First-principles data

We ran r2SCAN on YTi6Ge4 [R-3m] and found that its d ln μ/d ln V of the magnetic moment μ is 1.74 and its bulk modulus is 115 GPa.